{"formula": "Ga₄N₃As", "sg": "P3m1", "case": "+3% axial strain in the [1-100] direction", "xc": "r2SCAN+SOC", "volume [Å³/atom]": 14}
{"formula": "V₂Pt₃S₃Se₇", "sg": "P3m1", "xc": "rev-vdW-DF2", "volume [Å³/atom]": 20}